Simulation summary

- β-tungstia (space group Pbcn): GGA-PBEsol (remark: doubtful) hole mass (harmonic mean over directions) 1.778 m_e